- K3OI [Pm-3m]: r2SCAN+rVV10 volume of the unit cell (Z = 1) 144.7 Å³
- CoRhAs [Pnma]: DFT-r2SCAN conventional cell volume 155.2 Å³, number of atoms in the cell 12
- C11H14N4O9Zn [P-1]: r2SCAN+rVV10 volume of the conventional unit cell (78 atoms) 739.4 Å³, volume per atom 9.480 Å³
- RhPt8Pd2 [C2/m]: r2SCAN+D3(BJ)-ATM cell volume 329.2 Å³, number of atoms in the cell 22
- Cs5AuO2S [P4/mmm, tetragonal]: DFT (LDA) unit-cell volume (9 atoms) 301.2 Å³
- ZrTi2N3 [C2/m, monoclinic]: WC cell volume V 248.0 Å³, number of atoms in the cell 24, volume per atom 10.33 Å³
- MgCd2ZnSe4 [I-4]: DFT-r2SCAN unit cell volume 423.7 Å³, number of formula units Z 2, volume per atom 26.48 Å³
- chalcopyrite LiAlTe2: DFT-PBEsol unit cell volume (Z = 4) 472.6 Å³
- wurtzite LiCl: DFT-r2SCAN conventional cell volume 81.04 Å³, number of formula units Z 2, volume per atom 20.26 Å³
- KScO2 [R-3m, rhombohedral]: DFT (LDA) unit cell volume (hexagonal axes) 155.5 Å³, number of formula units Z 3, volume per atom 12.96 Å³
- Mn3Au4In [I4/mmm]: DFT-PBEsol (remark: not the ground state) unit-cell volume (Z = 2) 264.6 Å³
- Cu2Au2TiS4 [P42/mcm]: r2SCAN+rVV10 cell volume 415.3 Å³, number of formula units Z 2
- ScWCl6 [Fm-3m, cubic]: r2SCANh conventional cell volume (Z = 4) 942.4 Å³, volume per atom 29.45 Å³
- Ca6ZrO8 [Fm-3m]: DFT-PBEsol unit-cell volume (60 atoms) 858.0 Å³
- BaFe2Si2N [I4/mmm, tetragonal]: DFT-r2SCAN volume of the unit cell 191.3 Å³, number of atoms in the cell 12
- Li2SiN2 [I-42d]: r2SCAN+rVV10 unit cell volume (Z = 4) 182.8 Å³, volume per atom 9.140 Å³
- Pd2GeSi [Pmn2_1, orthorhombic]: SevenNet-0 (machine-learned potential) volume of the unit cell (8 atoms) 125.6 Å³
- Cs2HgSe2 [I4/mmm, tetragonal]: DFT-PBEsol unit-cell volume (10 atoms) 462.3 Å³
- Rh4As4SO3 [Cm, monoclinic]: DFT-PBEsol unit cell volume (24 atoms) 342.8 Å³
- HgGa4As4S [R3m, rhombohedral]: r2SCAN+rVV10 unit cell volume (hexagonal axes, Z = 3) 691.2 Å³
- La4Mg7Ge6 [C2/m, monoclinic]: DFT-r2SCAN cell volume 810.9 Å³, number of formula units Z 2
- rock-salt InN [Fm-3m, cubic]: DFT-r2SCAN unit cell volume (Z = 4) 100.9 Å³
- Ca3In2P4 [Pnnm, orthorhombic]: SevenNet-0 (machine-learned potential) unit cell volume 435.3 Å³, number of atoms in the cell 18
- C15H11CrNO3 [P-1]: r2SCAN+rVV10 volume of the unit cell 617.5 Å³, number of atoms in the cell 62